LiCaN [Pnma] / derived from diffusion Monte Carlo on cohesion (with LDA's fixed nodes) and from the RPA on formation and cohesion (on r2SCAN's orbitals) / shortfall of the RPA's cohesive energy: 0.16 eV per atom
rhombohedral Ba2PCl [R-3m] / derived from diffusion Monte Carlo on cohesion (with LDA's fixed nodes) and from the RPA on formation and cohesion (on r2SCAN's orbitals) / shortfall of the RPA's cohesive energy: 0.09 eV per atom
orthorhombic BaSi6N8 [Imm2] / derived from diffusion Monte Carlo on cohesion (with LDA's fixed nodes) and from the RPA on formation and cohesion (on r2SCAN's orbitals) / shortfall of the RPA's cohesive energy: 0.22 eV per atom